Simulation summary

At the r2SCAN with the gap of HSE06, with independent particles level, HgAuTeF (P2₁/m) shows a maximum refractive index over all polarization directions at a wavelength of 1550 nm of 3.12.